Computed values

| formula | space group | method | result |
|---|---|---|---|
| YMgPt4B4 | C2 | DFT-r2SCAN | mean atomic volume 14.0 Å^3/atom |
| Al3Ga2ZnBa3 | P-62m | DFT-r2SCAN | ρ_calc 4.28 g/cm³; cohesive energy of the solid 3.03 eV atom⁻¹ |